DFT results

compound & space group & system & theory & remark & result \\
\hline
cubic MgTiIrTl & F4̄3m, cubic & - & PET-OMAD-S (machine-learned potential) & - & minimum optical phonon frequency ω_min at the Γ point (imaginary modes negative) 125.1 cm-1 \\
rhombohedral EuIrCuZn & R3m, rhombohedral & - & PBEsol & - & minimum optical phonon frequency ω_min at the Γ point (imaginary modes negative) 69.39 cm-1 \\
olivine LiInGeO₄ & - & - & r2SCAN & - & principal EFG component Vzz at the Li site 0.099 ×10²¹ V/m²; asymmetry parameter of the electric field gradient at Li 0.99; magnitude of CQ(Li) 0.095 MHz; position of the highest-frequency peak in the lithium NQR spectrum 0.055 MHz; principal EFG component Vzz at the In site 5.97 ×10²¹ V/m²; asymmetry parameter of the electric field gradient at In 0.69 \\
tetragonal AgCoPO₄ & I4̄, tetragonal & - & r2SCAN+U shifted to the HSE06 gap & - & threshold energy for direct absorption of 1 per micrometer 4.56 eV; calculated absorption threshold measured from the band-gap energy 1.08 eV; threshold energy for direct absorption of 10 per micrometer 5.20 eV; 589 nm absorption coefficient due to k-conserving transitions 0.00 per μm; ideal solar cell efficiency η (thickness L = 0.5 μm, direct absorption) 0.0 % \\
tetragonal In₂GaAs₃ & I4̄m2, tetragonal & - & r2SCAN + SOC & The undoped crystal's own electrons and holes change the coefficient by 10 μV/K or more up to 10¹⁹ per cm³ at 600 K and up to 10¹⁹ at 900 K, and the second set's often at heavier doping and lower temperature too. Those values, of which some even have their sign reversed, hang on the gap, and on giving electrons and holes the same relaxation time. r2SCAN usually makes a gap too narrow. HSE06 gives these bands a gap of 0.49 eV & intrinsic σ/τ along the a axis at 600 K 0.37 ×10¹⁸ per Ω m s; intrinsic σ/τ along the a axis at 900 K 1.1 ×10¹⁸ per Ω m s; σc/τ (undoped, 900 K) 0.87 ×10¹⁸ per Ω m s \\
V2BC & Amm2 & - & PBEsol & - & minimum optical phonon frequency ω_min at the Γ point (imaginary modes negative) 272.7 cm-1 \\
InGaB2N4 & I-42m & - & AFQMC & - & atomisation energy per atom 4.946 eV per atom \\
trigonal Al₂NP & P3m1, trigonal & +0.5% biaxial strain in the (0001) plane & vdW-DF2 & - & volume 16 Å³/atom \\
orthorhombic SrCaCuO₃ & Imm2, orthorhombic & - & HSE06 & - & largest magnitude of the magnetisation integrated over one Cu-centred atomic sphere 0.64 Bohr magnetons \\
elpasolite Cs2NaLuBr6 & Fm-3m & - & PBEsol & doubtful & hole effective mass (harmonic mean over directions) 1.288 m_e \\
Ta2MoSi & P42/n & - & r2SCAN & - & formation energy per atom -0.4 eV per atom \\
cubic TiAl₃ & - & - & HISS+SOC & doubtful: the k-mesh, or the interpolation on it, may be too coarse & DOS near EF (about ±0.2 eV) 0.451 states/eV per atom; average vF 6.049 10⁵ m/s \\
hexagonal BaNi₃Si₂ & P6₃/mmc, hexagonal & - & r2SCAN & - & energy width ΔE of the hyperbolic window 0.00 eV; mean imaginary part of the interband dielectric function from 800 to 2500 nm 20 \\
orthorhombic SrLa₂O₄ & Pnma, orthorhombic & - & r2SCAN & - & convex hull distance ΔE_hull 43 meV/atom; atomisation energy per atom 6.44 eV per atom; volumetric mass density 6.11 g/cm^3 \\
monoclinic RbThSe₂Cl & P2₁/m, monoclinic & - & HSE06 & - & calculated band-gap energy 3.2 eV \\
Ca3Pt4Zn7 & P-1 & Ta substituting for Ca (18-fold site), 1 in 6 & HSE06 & - & DOS near EF (about ±0.4 eV) 0.322 states/eV per atom \\